Simulation summary

## cubic ZrTcZn$_4$ (F$\bar{4}$3m)
r2SCAN meta-GGA results
volume of the unit cell (24 atoms): 349.4 Å³
volume per atom: 14.56 Å³